1. hexagonal CrRhP (P-62m, hexagonal): PBE conventional cell volume (Z = 3) 120.1 Å³, volume per atom 13.35 Å³
2. Mn4P3 (C2/m): r2SCAN conventional cell volume (Z = 4) 380.2 Å³
3. monoclinic Sn2Pb3Ge3Te2Se6 (Cm, monoclinic): rVV10 conventional cell volume 942.2 Å³, number of atoms in the cell 32
4. monoclinic MgCd2Te3 (Pm, monoclinic): r2SCAN conventional cell volume (Z = 2) 417.3 Å³